Simulation summary

C₁₀H₁₈O₄Sn₂ (space group P1̄, #2) / r2SCAN+rVV10 / calculated least direct gap with spin-orbit coupling 3.31 eV
CoSn3 (space group Cmce) / r2SCAN meta-GGA / sizes of spin moments (with spin-orbit coupling, Co) 1.03 μB
PbTi₂O₆ (space group C2/m, #12), v_O⁰ center, O-rich / r2SCAN meta-GGA / defect formation energy 1.27 eV
chalcopyrite CdGeP2 (space group I-42d) / HSEsol / electronic permittivity 9.98 / lowest optical vibration at Γ 67 cm⁻¹ / highest vibration at Γ, with the longitudinal shift 414 cm⁻¹ [measured: electronic permittivity = 9.85 (chalcopyrite)]